First-principles data

- HgZn3S4 (P-43m): r2SCAN+rVV10 calculated E_gap 1.73 eV